Si2N2O(100) (Cmc21)/MoS2(0001) (P63/mmc) by r2SCAN+rVV10 → shortest interfacial contact distance 2.74 Å